compound & space group & theory & result \\
\hline
Hf2TiCN2 & P-3m1 & DFT-PBE & unit cell volume (6 atoms) 67.88 Å³ \\
Sc$_2$PBr & P4/mmm, #123 & DFT (LDA) & unit cell volume 70.02 Å³; number of atoms in the cell 4 \\
NaMgAs & P4/nmm, #129 & HSEsol & conventional cell volume (Z = 2) 135.3 Å³ \\
hexagonal chromium disilicide & - & DFT-HSE06 & conventional cell volume 103.0 Å³; number of atoms in the cell 9; volume per atom 11.44 Å³ \\
TaGeP & P4/nmm & HSE03 & unit-cell volume 94.87 Å³; number of formula units Z 2 \\
Lu5Ge3 & P63/mcm & DFT (LDA) & volume of the conventional unit cell 341.8 Å³; number of atoms in the cell 16 \\
Ti$_6$Au$_4$InPb & I4/mmm, #139 & MACE-MPA-0 (machine-learned potential) & cell volume V 435.9 Å³; number of atoms in the cell 24 \\
Mg2H2O3 & P-3m1 & CHGNet 0.3.0+D3(BJ) (machine-learned potential) & unit cell volume (7 atoms) 58.12 Å³ \\
ThMg$_2$Bi$_2$ & P$\bar{3}$m1, #164 & DFT-r2SCAN & cell volume V (Z = 1) 149.5 Å³ \\
ScZrN$_2$ & P4/mmm, #123 & DFT-r2SCAN & conventional cell volume (4 atoms) 46.76 Å³; volume per atom 11.69 Å³ \\
MgPdF$_6$ & R$\bar{3}$, #148 & PBE0 & unit-cell volume (hexagonal axes, Z = 3) 303.1 Å³ \\
Ga$_2$Al$_2$N$_3$As & P3m1, #156 & DFT-PBEsol & cell volume V 105.5 Å³; number of formula units Z 1 \\